Simulation summary

Calculations on hexagonal AuV4AsN2 (P-6m2) with DFT-PBEsol yield a conventional cell volume (8 atoms) of 93.42 Å³.